First-principles data

Calculations on NaPtAsS2 (P21) with HSE06 yield a calculated least direct gap of 2.73 eV. With HSE06, we obtain for ferrotapiolite (FeTa₂O₆) a calculated least direct gap of 2.63 eV and a calculated band gap with spin-orbit coupling of 2.56 eV.